1. potassium yttrium beryllium fluoride KYBeF6 (P21/m): DFT (r2SCAN) bulk over shear modulus 1.96, longitudinal sound speed 5.01 km/s, transverse sound speed 2.76 km/s, mean sound speed 3.08 km/s, Debye temperature 389 K, minimum lattice thermal conductivity 1.1 W/(m K)
2. intermetallic FeRh3Ga2 (P-3m1): DFT (r2SCAN) (remark: metallic, and in good metals electrons carry most of the heat) bulk over shear modulus 3.05, longitudinal sound speed 5.46 km/s, transverse sound speed 2.61 km/s, mean sound speed 2.94 km/s, Debye temperature 368 K, minimum lattice thermal conductivity 1.1 W/(m K)
3. SrAu(SeO3)2 (C2/c): DFT (r2SCAN) bulk over shear modulus 2.99, longitudinal sound speed 3.54 km/s, transverse sound speed 1.70 km/s, mean sound speed 1.91 km/s, Debye temperature 223 K, minimum lattice thermal conductivity 0.59 W/(m K)
4. intermetallic MgWRu2 (Fm-3m): DFT (r2SCAN) (remark: metallic, and in good metals electrons carry most of the heat) bulk over shear modulus 1.93, longitudinal sound speed 5.95 km/s, transverse sound speed 3.29 km/s, mean sound speed 3.67 km/s, Debye temperature 448 K, minimum lattice thermal conductivity 1.2 W/(m K)
5. intermetallic Mg3Hf2Ni2 (Cmmm): DFT (r2SCAN) (remark: metallic, and in good metals electrons carry most of the heat) bulk over shear modulus 1.68, longitudinal sound speed 4.31 km/s, transverse sound speed 2.48 km/s, mean sound speed 2.76 km/s, Debye temperature 309 K, minimum lattice thermal conductivity 0.73 W/(m K)
6. BiXeF9 (P-1): r²SCAN+rVV10 bulk over shear modulus 1.77, longitudinal sound speed 2.53 km/s, transverse sound speed 1.44 km/s, mean sound speed 1.60 km/s, Debye temperature 193 K, minimum lattice thermal conductivity 0.50 W/(m K)
7. cesium sodium iridium oxide Cs3NaIrO6 (R-3c): DFT (r2SCAN) bulk over shear modulus 2.21, longitudinal sound speed 3.32 km/s, transverse sound speed 1.77 km/s, mean sound speed 1.97 km/s, Debye temperature 218 K, minimum lattice thermal conductivity 0.52 W/(m K)
8. intermetallic FePd9Sn2 (P4/mmm): DFT (r2SCAN) (remark: metallic, and in good metals electrons carry most of the heat) bulk over shear modulus 3.06, longitudinal sound speed 4.70 km/s, transverse sound speed 2.24 km/s, mean sound speed 2.52 km/s, Debye temperature 301 K, minimum lattice thermal conductivity 0.82 W/(m K)